Simulation summary

compound & space group & method & unit cell volume (Z = 2) [Å³] \\
\hline
orthorhombic ScYSi$_{2}$H$_{2}$ & #38 & r²SCAN & 165.7 \\